DFT results

r2SCAN + spin-orbit coupling run on NaCl-type neodymium antimonide (remark: The undoped crystal's own electrons and holes change the coefficient by 10 μV/K or more up to 10²¹ per cm³ at 300 K, up to 10²¹ at 600 K and up to 10²¹ at 900 K, and the second set's often at heavier doping and lower temperature too. Those values, of which some even have their sign reversed, hang on the overlap, and on giving electrons and holes the same relaxation time. r2SCAN can close a real gap. In the DFT code and without spin-orbit coupling, HSE06 gives these bands no gap) finished: undoped electrical conductivity over relaxation time at 300 K = 95 ×10¹⁸ per Ω m s, undoped electrical conductivity over relaxation time at 600 K = 97 ×10¹⁸ per Ω m s, undoped electrical conductivity over relaxation time at 900 K = 99 ×10¹⁸ per Ω m s
r2SCAN + spin-orbit coupling run on LiNiH3 (Pm-3m) (remark: The undoped crystal's own electrons and holes change the coefficient by 10 μV/K or more up to 10²¹ per cm³ at 300 K, up to 10²¹ at 600 K and up to 10²¹ at 900 K, and the second set's often at heavier doping and lower temperature too. Those values, of which some even have their sign reversed, hang on the overlap, and on giving electrons and holes the same relaxation time. r2SCAN can close a real gap. HSE06 gives these bands no gap) finished: undoped electrical conductivity over relaxation time at 300 K = 800 ×10¹⁸ per Ω m s, undoped electrical conductivity over relaxation time at 600 K = 800 ×10¹⁸ per Ω m s, undoped electrical conductivity over relaxation time at 900 K = 800 ×10¹⁸ per Ω m s
r2SCAN + spin-orbit coupling run on ZnGaSnSb3 (Imm2) (remark: The undoped crystal's own electrons and holes change the coefficient by 10 μV/K or more up to 10¹⁹ per cm³ at 300 K, up to 10²⁰ at 600 K and up to 10²⁰ at 900 K, and the second set's often at heavier doping and lower temperature too. Those values, of which some even have their sign reversed, hang on the gap, and on giving electrons and holes the same relaxation time. r2SCAN can close a real gap) finished: undoped electrical conductivity over relaxation time at 300 K = 0.88 ×10¹⁸ per Ω m s, undoped electrical conductivity over relaxation time at 600 K = 3.5 ×10¹⁸ per Ω m s, undoped electrical conductivity over relaxation time at 900 K = 7.4 ×10¹⁸ per Ω m s
r2SCAN + spin-orbit coupling run on La4YN5 (I4) (remark: The undoped crystal's own electrons and holes change the coefficient by 10 μV/K or more up to 10¹⁹ per cm³ at 600 K and up to 10²⁰ at 900 K, and the second set's often at heavier doping and lower temperature too. Those values, of which some even have their sign reversed, hang on the gap, and on giving electrons and holes the same relaxation time. r2SCAN usually makes a gap too narrow. HSE06 gives these bands a gap of 0.92 eV) finished: undoped electrical conductivity over relaxation time at 300 K = 0.00032 ×10¹⁸ per Ω m s, undoped electrical conductivity over relaxation time at 600 K = 0.090 ×10¹⁸ per Ω m s, undoped electrical conductivity over relaxation time at 900 K = 0.74 ×10¹⁸ per Ω m s
r2SCAN + spin-orbit coupling run on half-Heusler lithium zinc arsenide finished: undoped electrical conductivity over relaxation time at 600 K = 5.5e-05 ×10¹⁸ per Ω m s, undoped electrical conductivity over relaxation time at 900 K = 0.0042 ×10¹⁸ per Ω m s
HSE06 + spin-orbit coupling run on CuAu-ordered Ga2SbAs (P-4m2) finished: undoped electrical conductivity over relaxation time at 300 K = 6e-05 ×10¹⁸ per Ω m s, undoped electrical conductivity over relaxation time at 600 K = 0.020 ×10¹⁸ per Ω m s, undoped electrical conductivity over relaxation time at 900 K = 0.20 ×10¹⁸ per Ω m s
r2SCAN + spin-orbit coupling run on KPt2Se3 (R-3m) (remark: The undoped crystal's own electrons and holes change the coefficient by 10 μV/K or more up to 10¹⁹ per cm³ at 900 K, and the second set's often at heavier doping and lower temperature too. Those values, of which some even have their sign reversed, hang on the gap, and on giving electrons and holes the same relaxation time. r2SCAN usually makes a gap too narrow. HSE06 gives these bands a gap of 1.44 eV) finished: undoped electrical conductivity over relaxation time along the a axis at 600 K = 0.0019 ×10¹⁸ per Ω m s, undoped electrical conductivity over relaxation time along the a axis at 900 K = 0.068 ×10¹⁸ per Ω m s, intrinsic c-axis conductivity per unit relaxation time (σc/τ) at T = 600 K = 0.0012 ×10¹⁸ per Ω m s, intrinsic c-axis conductivity per unit relaxation time (σc/τ) at T = 900 K = 0.038 ×10¹⁸ per Ω m s
r2SCAN + spin-orbit coupling run on silver monofluorophosphate (C2/c) (remark: The undoped crystal's own electrons and holes change the coefficient by 10 μV/K or more up to 10¹⁸ per cm³ at 900 K, and the second set's often at heavier doping and lower temperature too. Those values hang on the gap, and on giving electrons and holes the same relaxation time. r2SCAN usually makes a gap too narrow. HSE06 gives these bands a gap of 2.65 eV; The holes are so heavy that they may hop rather than move in bands, which the calculation assumes) finished: undoped electrical conductivity over relaxation time at 900 K = 0.0037 ×10¹⁸ per Ω m s
r2SCAN + spin-orbit coupling run on SnTeSe4 (C2/m) (remark: The undoped crystal's own electrons and holes change the coefficient by 10 μV/K or more up to 10¹⁸ per cm³ at 300 K, up to 10¹⁹ at 600 K and up to 10²⁰ at 900 K, and the second set's often at heavier doping and lower temperature too. Those values, of which some even have their sign reversed, hang on the gap, and on giving electrons and holes the same relaxation time. r2SCAN usually makes a gap too narrow. HSE06 gives these bands a gap of 0.47 eV) finished: undoped electrical conductivity over relaxation time at 300 K = 0.033 ×10¹⁸ per Ω m s, undoped electrical conductivity over relaxation time at 600 K = 0.81 ×10¹⁸ per Ω m s, undoped electrical conductivity over relaxation time at 900 K = 3.1 ×10¹⁸ per Ω m s
HSE06 + spin-orbit coupling run on Bi2Ge2S5 (P-3m1) finished: undoped electrical conductivity over relaxation time along the a axis at 300 K = 1.5e-05 ×10¹⁸ per Ω m s, undoped electrical conductivity over relaxation time along the a axis at 600 K = 0.018 ×10¹⁸ per Ω m s, undoped electrical conductivity over relaxation time along the a axis at 900 K = 0.25 ×10¹⁸ per Ω m s, intrinsic c-axis conductivity per unit relaxation time (σc/τ) at T = 300 K = 1.2e-05 ×10¹⁸ per Ω m s, intrinsic c-axis conductivity per unit relaxation time (σc/τ) at T = 600 K = 0.011 ×10¹⁸ per Ω m s, intrinsic c-axis conductivity per unit relaxation time (σc/τ) at T = 900 K = 0.11 ×10¹⁸ per Ω m s
r2SCAN + spin-orbit coupling run on zirconium tritelluride (P2_1/m) (remark: The undoped crystal's own electrons and holes change the coefficient by 10 μV/K or more up to 10²¹ per cm³ at 300 K, up to 10²¹ at 600 K and up to 10²¹ at 900 K, and the second set's often at heavier doping and lower temperature too. Those values, of which some even have their sign reversed, hang on the overlap, and on giving electrons and holes the same relaxation time. r2SCAN can close a real gap. HSE06 gives these bands no gap) finished: conductivity-to-relaxation-time ratio (undoped, most conductive direction, 300 K) = 550 ×10¹⁸ per Ω m s, conductivity-to-relaxation-time ratio (undoped, most conductive direction, 600 K) = 550 ×10¹⁸ per Ω m s, conductivity-to-relaxation-time ratio (undoped, most conductive direction, 900 K) = 550 ×10¹⁸ per Ω m s, undoped σ/τ along the second-best conducting axis at 300 K = 92 ×10¹⁸ per Ω m s, undoped σ/τ along the second-best conducting axis at 600 K = 93 ×10¹⁸ per Ω m s, undoped σ/τ along the second-best conducting axis at 900 K = 95 ×10¹⁸ per Ω m s
r2SCAN + spin-orbit coupling run on Bi2TeI (R-3m) (remark: The undoped crystal's own electrons and holes change the coefficient by 10 μV/K or more up to 10²⁰ per cm³ at 300 K, up to 10²⁰ at 600 K and up to 10²¹ at 900 K, and the second set's often at heavier doping and lower temperature too. Those values, of which some even have their sign reversed, hang on the overlap, and on giving electrons and holes the same relaxation time. r2SCAN can close a real gap. HSE06 gives these bands no gap) finished: undoped electrical conductivity over relaxation time along the a axis at 300 K = 11 ×10¹⁸ per Ω m s, undoped electrical conductivity over relaxation time along the a axis at 600 K = 17 ×10¹⁸ per Ω m s, undoped electrical conductivity over relaxation time along the a axis at 900 K = 20 ×10¹⁸ per Ω m s
r2SCAN + spin-orbit coupling run on LaTiGe3 (P63/mmc) (remark: The undoped crystal's own electrons and holes change the coefficient by 10 μV/K or more up to 10²¹ per cm³ at 300 K, up to 10²¹ at 600 K and up to 10²¹ at 900 K, and the second set's often at heavier doping and lower temperature too. Those values, of which some even have their sign reversed, hang on the overlap, and on giving electrons and holes the same relaxation time. HSE06 gives these bands no gap) finished: undoped electrical conductivity over relaxation time at 300 K = 140 ×10¹⁸ per Ω m s, undoped electrical conductivity over relaxation time at 600 K = 150 ×10¹⁸ per Ω m s, undoped electrical conductivity over relaxation time at 900 K = 150 ×10¹⁸ per Ω m s
r2SCAN + spin-orbit coupling run on Ba2GaSnP (P2_1/m) (remark: The undoped crystal's own electrons and holes change the coefficient by 10 μV/K or more up to 10¹⁹ per cm³ at 300 K, up to 10²⁰ at 600 K and up to 10²⁰ at 900 K, and the second set's often at heavier doping and lower temperature too. Those values hang on the gap, and on giving electrons and holes the same relaxation time. r2SCAN usually makes a gap too narrow. HSE06 gives these bands a gap of 0.25 eV) finished: undoped electrical conductivity over relaxation time at 300 K = 1.3 ×10¹⁸ per Ω m s, undoped electrical conductivity over relaxation time at 600 K = 4.8 ×10¹⁸ per Ω m s, undoped electrical conductivity over relaxation time at 900 K = 8.9 ×10¹⁸ per Ω m s
HSE06 + spin-orbit coupling run on Ca2Sb2O7 (Fd-3m) finished: undoped electrical conductivity over relaxation time at 900 K = 0.0020 ×10¹⁸ per Ω m s
HSE06 + spin-orbit coupling run on SrZn2P2 (P-3m1) finished: undoped electrical conductivity over relaxation time along the a axis at 900 K = 0.0018 ×10¹⁸ per Ω m s, intrinsic c-axis conductivity per unit relaxation time (σc/τ) at T = 900 K = 0.00058 ×10¹⁸ per Ω m s
r2SCAN + spin-orbit coupling run on Ba2GaSbO (P2_1/m) (remark: The undoped crystal's own electrons and holes change the coefficient by 10 μV/K or more up to 10¹⁹ per cm³ at 600 K and up to 10²⁰ at 900 K, and the second set's often at heavier doping and lower temperature too. Those values, of which some even have their sign reversed, hang on the gap, and on giving electrons and holes the same relaxation time. r2SCAN usually makes a gap too narrow. HSE06 gives these bands a gap of 0.51 eV) finished: undoped electrical conductivity over relaxation time at 300 K = 0.0022 ×10¹⁸ per Ω m s, undoped electrical conductivity over relaxation time at 600 K = 0.17 ×10¹⁸ per Ω m s, undoped electrical conductivity over relaxation time at 900 K = 0.92 ×10¹⁸ per Ω m s
HSE06 + spin-orbit coupling run on In2S (P31m) finished: undoped electrical conductivity over relaxation time along the a axis at 300 K = 35 ×10¹⁸ per Ω m s, undoped electrical conductivity over relaxation time along the a axis at 600 K = 40 ×10¹⁸ per Ω m s, undoped electrical conductivity over relaxation time along the a axis at 900 K = 49 ×10¹⁸ per Ω m s, intrinsic c-axis conductivity per unit relaxation time (σc/τ) at T = 300 K = 19 ×10¹⁸ per Ω m s, intrinsic c-axis conductivity per unit relaxation time (σc/τ) at T = 600 K = 25 ×10¹⁸ per Ω m s, intrinsic c-axis conductivity per unit relaxation time (σc/τ) at T = 900 K = 35 ×10¹⁸ per Ω m s
HSE06 + spin-orbit coupling run on tetradymite-type Sb2Te2Se (R-3m) finished: undoped electrical conductivity over relaxation time along the a axis at 600 K = 0.55 ×10¹⁸ per Ω m s, undoped electrical conductivity over relaxation time along the a axis at 900 K = 1.6 ×10¹⁸ per Ω m s, intrinsic c-axis conductivity per unit relaxation time (σc/τ) at T = 600 K = 0.20 ×10¹⁸ per Ω m s, intrinsic c-axis conductivity per unit relaxation time (σc/τ) at T = 900 K = 0.56 ×10¹⁸ per Ω m s
HSE06 + spin-orbit coupling run on ε-tantalum nitride (P-62m) finished: undoped electrical conductivity over relaxation time at 300 K = 220 ×10¹⁸ per Ω m s, undoped electrical conductivity over relaxation time at 600 K = 220 ×10¹⁸ per Ω m s, undoped electrical conductivity over relaxation time at 900 K = 220 ×10¹⁸ per Ω m s
r2SCAN + spin-orbit coupling run on Ag3VSeS3 (R3m) (remark: The undoped crystal's own electrons and holes change the coefficient by 10 μV/K or more up to 10¹⁸ per cm³ at 600 K and up to 10¹⁹ at 900 K, and the second set's often at heavier doping and lower temperature too. Those values hang on the gap, and on giving electrons and holes the same relaxation time. r2SCAN usually makes a gap too narrow. HSE06 gives these bands a gap of 1.67 eV) finished: undoped electrical conductivity over relaxation time at 600 K = 0.0072 ×10¹⁸ per Ω m s, undoped electrical conductivity over relaxation time at 900 K = 0.18 ×10¹⁸ per Ω m s
HSE06 + spin-orbit coupling run on ordered In0.875Al0.125As (F-43m) finished: undoped electrical conductivity over relaxation time at 600 K = 0.0076 ×10¹⁸ per Ω m s, undoped electrical conductivity over relaxation time at 900 K = 0.10 ×10¹⁸ per Ω m s
HSE06 + spin-orbit coupling run on rhodium diantimonide (P2_1/c) finished: undoped electrical conductivity normalised by relaxation time τ (third principal axis, 300 K) = 0.080 ×10¹⁸ per Ω m s, undoped electrical conductivity normalised by relaxation time τ (third principal axis, 600 K) = 1.1 ×10¹⁸ per Ω m s, undoped electrical conductivity normalised by relaxation time τ (third principal axis, 900 K) = 4.0 ×10¹⁸ per Ω m s
HSE06 hybrid DFT run on TbIrSi3 (I4mm) finished: undoped electrical conductivity over relaxation time at 300 K = 410 ×10¹⁸ per Ω m s, undoped electrical conductivity over relaxation time at 600 K = 410 ×10¹⁸ per Ω m s, undoped electrical conductivity over relaxation time at 900 K = 410 ×10¹⁸ per Ω m s
r2SCAN + spin-orbit coupling run on Au2AsP2 (C2/m) (remark: The undoped crystal's own electrons and holes change the coefficient by 10 μV/K or more up to 10²⁰ per cm³ at 300 K, up to 10²⁰ at 600 K and up to 10²⁰ at 900 K, and the second set's often at heavier doping and lower temperature too. Those values, of which some even have their sign reversed, hang on the overlap, and on giving electrons and holes the same relaxation time. r2SCAN can close a real gap. HSE06 gives these bands no gap) finished: undoped electrical conductivity over relaxation time at 300 K = 9.9 ×10¹⁸ per Ω m s, undoped electrical conductivity over relaxation time at 600 K = 12 ×10¹⁸ per Ω m s, undoped electrical conductivity over relaxation time at 900 K = 15 ×10¹⁸ per Ω m s
r2SCAN + spin-orbit coupling run on ordered CuIn0.5Ga0.5Te2 (I-42m) (remark: The undoped crystal's own electrons and holes change the coefficient by 10 μV/K or more up to 10¹⁸ per cm³ at 300 K, up to 10¹⁹ at 600 K and up to 10²⁰ at 900 K, and the second set's often at heavier doping and lower temperature too. Those values, of which some even have their sign reversed, hang on the gap, and on giving electrons and holes the same relaxation time. r2SCAN usually makes a gap too narrow. HSE06 gives these bands a gap of 0.62 eV) finished: undoped electrical conductivity over relaxation time at 300 K = 0.094 ×10¹⁸ per Ω m s, undoped electrical conductivity over relaxation time at 600 K = 1.0 ×10¹⁸ per Ω m s, undoped electrical conductivity over relaxation time at 900 K = 2.9 ×10¹⁸ per Ω m s
HSE06 + spin-orbit coupling run on In2AsP (P-4m2) finished: undoped electrical conductivity over relaxation time along the a axis at 600 K = 0.0012 ×10¹⁸ per Ω m s, undoped electrical conductivity over relaxation time along the a axis at 900 K = 0.031 ×10¹⁸ per Ω m s, intrinsic c-axis conductivity per unit relaxation time (σc/τ) at T = 600 K = 0.0012 ×10¹⁸ per Ω m s, intrinsic c-axis conductivity per unit relaxation time (σc/τ) at T = 900 K = 0.031 ×10¹⁸ per Ω m s
r2SCAN + spin-orbit coupling run on Hf2CuGe4 (Cmcm) (remark: The undoped crystal's own electrons and holes change the coefficient by 10 μV/K or more up to 10²¹ per cm³ at 300 K, up to 10²¹ at 600 K and up to 10²¹ at 900 K, and the second set's often at heavier doping and lower temperature too. Those values hang on the overlap, and on giving electrons and holes the same relaxation time) finished: undoped electrical conductivity over relaxation time along the a axis at 300 K = 320 ×10¹⁸ per Ω m s, undoped electrical conductivity over relaxation time along the a axis at 600 K = 310 ×10¹⁸ per Ω m s, undoped electrical conductivity over relaxation time along the a axis at 900 K = 310 ×10¹⁸ per Ω m s, intrinsic b-axis conductivity per unit relaxation time (σb/τ) at T = 300 K = 98 ×10¹⁸ per Ω m s, intrinsic b-axis conductivity per unit relaxation time (σb/τ) at T = 600 K = 91 ×10¹⁸ per Ω m s, intrinsic b-axis conductivity per unit relaxation time (σb/τ) at T = 900 K = 86 ×10¹⁸ per Ω m s
HSE06 + spin-orbit coupling run on YRhTe (F-43m) finished: undoped electrical conductivity over relaxation time at 600 K = 0.0014 ×10¹⁸ per Ω m s, undoped electrical conductivity over relaxation time at 900 K = 0.040 ×10¹⁸ per Ω m s
r2SCAN + spin-orbit coupling run on Ca2Zn2As3 (C2/m) (remark: The undoped crystal's own electrons and holes change the coefficient by 10 μV/K or more up to 10¹⁸ per cm³ at 600 K and up to 10¹⁹ at 900 K, and the second set's often at heavier doping and lower temperature too. Those values hang on the gap, and on giving electrons and holes the same relaxation time. r2SCAN usually makes a gap too narrow. HSE06 gives these bands a gap of 0.80 eV) finished: undoped electrical conductivity over relaxation time at 300 K = 0.00022 ×10¹⁸ per Ω m s, undoped electrical conductivity over relaxation time at 600 K = 0.067 ×10¹⁸ per Ω m s, undoped electrical conductivity over relaxation time at 900 K = 0.53 ×10¹⁸ per Ω m s
r2SCAN + spin-orbit coupling run on ordered Ba2AuAs0.5P0.5 (P2/m) (remark: The undoped crystal's own electrons and holes change the coefficient by 10 μV/K or more up to 10¹⁹ per cm³ at 600 K and up to 10²⁰ at 900 K, and the second set's often at heavier doping and lower temperature too. Those values, of which some even have their sign reversed, hang on the gap, and on giving electrons and holes the same relaxation time. r2SCAN usually makes a gap too narrow. HSE06 gives these bands a gap of 0.93 eV) finished: conductivity-to-relaxation-time ratio (undoped, most conductive direction, 600 K) = 0.028 ×10¹⁸ per Ω m s, conductivity-to-relaxation-time ratio (undoped, most conductive direction, 900 K) = 0.45 ×10¹⁸ per Ω m s, undoped σ/τ along the second-best conducting axis at 600 K = 0.021 ×10¹⁸ per Ω m s, undoped σ/τ along the second-best conducting axis at 900 K = 0.34 ×10¹⁸ per Ω m s, undoped electrical conductivity normalised by relaxation time τ (third principal axis, 600 K) = 0.021 ×10¹⁸ per Ω m s, undoped electrical conductivity normalised by relaxation time τ (third principal axis, 900 K) = 0.34 ×10¹⁸ per Ω m s
HSE06 + spin-orbit coupling run on Ca2AuN (Cmcm) finished: intrinsic c-axis conductivity per unit relaxation time (σc/τ) at T = 300 K = 40 ×10¹⁸ per Ω m s, intrinsic c-axis conductivity per unit relaxation time (σc/τ) at T = 600 K = 50 ×10¹⁸ per Ω m s, intrinsic c-axis conductivity per unit relaxation time (σc/τ) at T = 900 K = 58 ×10¹⁸ per Ω m s